Formula  Symmetry  Method  Result
Ce2Zr2O7  Fd-3m  r2SCAN+U  principal EFG component V$_{zz}$ at the Zr site 12.3 ×10²¹ V/m²; zirconium electric field gradient (EFG) asymmetry parameter 0.00; Zr NQCC (absolute value) 52.2 MHz; highest NQR transition frequency for Zr 15.6 MHz
CoNiO$_6$Y$_2$  No. 148  r2SCAN+U  principal EFG component V$_{zz}$ at the Co site 12.9 ×10²¹ V/m²; cobalt electric field gradient (EFG) asymmetry parameter 0.00; Co NQCC (absolute value) 131 MHz; highest NQR transition frequency for Co 28.1 MHz; principal EFG component V$_{zz}$ at the O site 9.13 ×10²¹ V/m²; oxygen electric field gradient (EFG) asymmetry parameter 0.27
CaIn$_6$Ir$_6$  No. 71  DFT (r2SCAN)  principal EFG component V$_{zz}$ at the Ca site -0.39 ×10²¹ V/m²; calcium electric field gradient (EFG) asymmetry parameter 0.32; Ca NQCC (absolute value) 0.387 MHz; highest NQR transition frequency for Ca 0.082 MHz
Ag$_2$Ca$_3$La  No. 26  DFT (r2SCAN)  principal EFG component V$_{zz}$ at the La site 3.77 ×10²¹ V/m²; lanthanum electric field gradient (EFG) asymmetry parameter 0.26; La NQCC (absolute value) 18.8 MHz; highest NQR transition frequency for La 3.99 MHz